Computed values

YMn2GeC (Cmcm) | r2SCAN | unit cell volume 300.8 Å³ | number of atoms in the cell 20